| Compound | System | Theory | Remark | Formation energy with Fermi level at valence band top (charge +2) [eV] |
|---|---|---|---|---|
| antifluorite dimagnesium carbide | C self-interstitial, at the chemical potential limit most favorable to the defect | r²SCAN with HSE06 band edges | further charges may be stable | 0.41 |